We ran r2SCAN+rVV10 on NaCrS2 (space group Fd-3m, cubic) and found that its total magnetic moment per atom is 0.8 μ_B/atom.